Pb5 Se4 Te1 (R-3m), (0001) plane strained biaxially by +2%, remaining dimensions unchanged; GFN1-xTB (tight binding); lowest optical phonon at the zone centre (negative if imaginary) -82.83 cm⁻¹
CsKPdO2 (C2/m), on the lattice of KRbPdO2; DFT-HSE06; lowest optical phonon at the zone centre (negative if imaginary) 56.86 cm⁻¹
β-Bi2Ti4O11, ε_biax = +2% in the (001) plane; DFT-PBEsol; lowest optical phonon at the zone centre (negative if imaginary) -49.80 cm⁻¹
Au1 In2 Ti1 (P4/mmm); DFT-PBEsol; lowest optical phonon at the zone centre (negative if imaginary) 59.24 cm⁻¹